Calculated properties

ZnMg₄S₅ in R3m by AM05 -> unit cell volume (hexagonal axes) 661.3 Å³, number of formula units Z 3
monoclinic praseodymium titanate by HSE06 hybrid DFT -> unit cell volume 550.0 Å³, number of atoms in the cell 44, volume per atom 12.50 Å³
Pd3Pt2Ga2 in C2/m by r2SCAN meta-GGA -> unit cell volume (Z = 2) 208.3 Å³
La2InSi2 in Pbam by r2SCAN meta-GGA -> unit cell volume (Z = 4) 512.8 Å³
ZrCaSi in P4/nmm by r2SCAN meta-GGA -> unit cell volume (6 atoms) 147.2 Å³
Cs2BrCl5 in P21/c by HSE06 hybrid DFT -> unit cell volume 655.4 Å³, number of formula units Z 2
Al₂GaBN₄ in I-42m by DFT (PBEsol) -> unit cell volume 149.8 Å³, number of atoms in the cell 16
Ni₄CaSrF₁₂ in C2/m by CHGNet 0.3.0 (machine-learned potential) -> unit cell volume 496.6 Å³, number of atoms in the cell 36
AlDy₂FrO₅ in P-6m2 by r2SCAN meta-GGA -> unit cell volume (9 atoms) 134.5 Å³, volume per atom 14.94 Å³
ZnLi₂ in R3m by PBE+D4 -> unit cell volume (hexagonal axes) 145.4 Å³, number of atoms in the cell 9, volume per atom 16.15 Å³
FeMnSr₂O₄ in I-42m by r²SCAN+U+rVV10 -> unit cell volume (Z = 2) 222.4 Å³
BiSc₂SbO₈ in Immm by HSE06 hybrid DFT -> unit cell volume (24 atoms) 294.0 Å³
rutile hafnium oxide by LAK -> unit cell volume 75.71 Å³, number of formula units Z 2
chalcopyrite AgGaSe2 in I-42d by HSE06 hybrid DFT -> unit cell volume 402.1 Å³, number of formula units Z 4
EuCaO₂ in R-3m by r2SCAN meta-GGA -> unit cell volume (hexagonal axes, 12 atoms) 179.9 Å³
Bi₂SrO₄ in R-3m by r2SCAN meta-GGA -> unit cell volume (hexagonal axes) 412.4 Å³, number of atoms in the cell 21
WMoVTaO₁₁ in R3m by PET-MAD-S 1.6+D3(BJ) (machine-learned potential) -> unit cell volume (hexagonal axes) 654.2 Å³, number of formula units Z 3, volume per atom 14.54 Å³
MoBaS₃ in P2₁/c by r2SCAN meta-GGA -> unit cell volume 461.8 Å³, number of formula units Z 4
Al₂Se₂Te in Immm by PET-OMAD-S (machine-learned potential) -> unit cell volume 235.8 Å³, number of formula units Z 2
pyrite-type PbO2 in Pa-3 by r2SCAN meta-GGA -> unit cell volume 154.6 Å³, number of formula units Z 4
Cu₄CaBaSi₄N₂ in Cmmm by DFT (PBEsol) -> unit cell volume 370.0 Å³, number of atoms in the cell 24
Sn₂As₂Se₅ in P-3m1 by r²SCAN+D3(BJ) -> unit cell volume 220.1 Å³, number of atoms in the cell 9
potassium uranate in I4/mmm by r²SCAN-L -> unit cell volume 249.2 Å³, number of atoms in the cell 14
Ru₂GeO in P-6m2 by MACE-MPA-0 (machine-learned potential) -> unit cell volume (Z = 2) 102.3 Å³
Ga₅BN₄As₂ in P3m1 by optB88-vdW -> unit cell volume (12 atoms) 169.2 Å³
Sn₂CuAg₅ in Pmm2 by vdW-DF-cx -> unit cell volume (8 atoms) 142.2 Å³
Hf₂PbCaO₆ in Imm2 by r2SCAN meta-GGA -> unit cell volume (20 atoms) 267.8 Å³
ordered Zr₀.₅Ti₂.₅N₂ in C2/m by r2SCAN meta-GGA -> unit cell volume 238.0 Å³, number of atoms in the cell 20
Ni₂LaGe₂ in I4/mmm by DFT (PBEsol) -> unit cell volume (10 atoms) 168.8 Å³, volume per atom 16.88 Å³
Sm3Co6Sn5 in Immm by r2SCAN meta-GGA -> unit cell volume 534.8 Å³, number of atoms in the cell 28
ZnPd₇P₂ in I4/mmm by r2SCAN meta-GGA -> unit cell volume (Z = 2) 298.0 Å³
HfGa₂MgO₆ in R3 by r2SCAN meta-GGA -> unit cell volume (hexagonal axes, Z = 3) 314.5 Å³, volume per atom 10.48 Å³